| crystal | symmetry | system | functional | result |
|---|---|---|---|---|
| tin niobate (SnNb2O6) | C2/c | hole carriers | HSE06 + SOC | thermoelectric power (TEP) at 300 K with doping of 1e+18 per cubic centimetre 539 μV K⁻¹; thermoelectric power (TEP) at 300 K with doping of 1e+19 per cubic centimetre 342 μV K⁻¹; thermoelectric power (TEP) at 300 K with doping of 1e+20 per cubic centimetre 156 μV K⁻¹; thermoelectric power (TEP) at 300 K with doping of 1e+21 per cubic centimetre 36 μV K⁻¹ |
| junction between indium arsenide and In0.125Al0.875As0.3125Sb0.6875 on a (110) InAs substrate | - | - | HSE06 + SOC | conduction-band offset (In0.125Al0.875As0.3125Sb0.6875 minus InAs) 1.344 eV; valence-band offset (InAs minus In0.125Al0.875As0.3125Sb0.6875) -0.160 eV; calculated Eg(InAs) 0.300 eV; calculated Eg(In0.125Al0.875As0.3125Sb0.6875) 1.483 eV |